Calculated properties

| compound | space group | system | functional | remark | result |
|---|---|---|---|---|---|
| gallium(III) phosphide (GaP) | - | (N_{P} + V_{Ga}) complex | r2SCAN | N_P–v_Ga can rearrange into a lower defect | minimum computed energy of the pair at 4.52 Å relative to the pair at its shortest separation (total charge -3) 0.54 eV |
| CuAu-I ordered InGaAs2 | P-4m2 | Be on Ga's site next to S on As's site, an ordered alloy | r2SCAN | - | minimum computed energy of the pair at 4.84 Å relative to the pair at its shortest separation (total charge 0) 0.17 eV; minimum computed energy of the pair at 5.01 Å relative to the pair at its shortest separation (total charge 0) 0.18 eV |
| α-Al2O3 | R-3c | La on Al's site next to Mg on Al's site | r2SCAN | - | minimum computed energy of the pair at 3.85 Å relative to the pair at its shortest separation (total charge -1) -0.13 eV |
| IGZO (InGaZnO4) | P2/m, #10 | (Al_{Zn} + Li_{Zn}) complex, an ordered alloy | r2SCAN | - | minimum computed energy of the pair at 4.61 Å relative to the pair at its shortest separation (total charge 0) 0.15 eV; minimum computed energy of the pair at 4.68 Å relative to the pair at its shortest separation (total charge 0) 0.12 eV |